C12H14N4O6Zn (P-1), at 2 GPa | r²SCAN+D4 | CBM effective mass 1.57 m0
Ca3AlN3 (Cmce) | r2SCAN | CBM effective mass 1.20 m0
K2TeO2F4 (I4/m) | LDA | CBM effective mass 0.84 m0
C24H32CuN4O6 (P-1) | r²SCAN+rVV10 | CBM effective mass 47.00 m0
Cs3Hg2MnCl9 (R-3m) | r²SCAN+U+rVV10 | CBM effective mass 0.41 m0
Ga2Te2Se (I4_1md) | r2SCAN | CBM effective mass 0.42 m0
K3Sr2RuO6 (C2/m) | r2SCAN | CBM effective mass 9.80 m0
Cs3CuHg2F9 (C2/m) | r2SCAN | CBM effective mass 1.60 m0
LiBaNb2O6F (I-4m2) | r2SCAN | CBM effective mass 0.58 m0